Calculated properties

[PBEsol] NiAu7 in Fm-3m: conventional cell volume = 520.1 Å³, number of formula units Z = 4
[r2SCAN] Zr3Fe8Cu in R3m: conventional cell volume (hexagonal axes) = 510.8 Å³, number of atoms in the cell = 36
[r2SCAN] Ca3LaGaSb4 in P-1: conventional cell volume = 565.6 Å³, number of formula units Z = 2
[r²SCAN+rVV10] TlTe2 in P4/mmm: conventional cell volume = 109.4 Å³, number of atoms in the cell = 3, volume per atom = 36.45 Å³
[PET-OMAD-S+D3(BJ) (machine-learned potential)] BiAs3S6 in Pmc21: conventional cell volume = 406.0 Å³, number of atoms in the cell = 20, volume per atom = 20.30 Å³
[OFR2] CaGa2SiP2N2 in Fmm2: conventional cell volume = 509.6 Å³, number of atoms in the cell = 32
[r²SCAN+D3(BJ)] CdHg2Zn2Te5 in R3m: conventional cell volume (hexagonal axes) = 960.3 Å³, number of formula units Z = 3
[PBEsol] Ti3SbGa2N2 in P3m1: conventional cell volume (Z = 1) = 120.4 Å³
[PBE] zircon-type lutetium orthovanadate in I41/amd: conventional cell volume = 316.2 Å³, number of formula units Z = 4, volume per atom = 13.17 Å³
[r2SCAN] Ba3Os4O12 in Im-3m: conventional cell volume (38 atoms) = 499.3 Å³
[r2SCAN] Al2N in Pc: conventional cell volume = 974.2 Å³, number of formula units Z = 26
[r2SCAN] Y9In3O2 in P-3m1: conventional cell volume (Z = 1) = 336.4 Å³
[PBEsol] alpha-gallium(III) oxide in R-3c: conventional cell volume (hexagonal axes) = 292.0 Å³, number of formula units Z = 6, volume per atom = 9.733 Å³
[r²SCAN+rVV10] Zr2Ni2In in Cmmm: conventional cell volume (Z = 2) = 174.4 Å³, volume per atom = 17.44 Å³
[vdW-DF3-opt2] NbW3 in P42/mmc: conventional cell volume = 132.1 Å³, number of formula units Z = 2, volume per atom = 16.51 Å³
[r2SCAN] Co4Ge in R-3m: conventional cell volume (hexagonal axes, 15 atoms) = 170.1 Å³, volume per atom = 11.34 Å³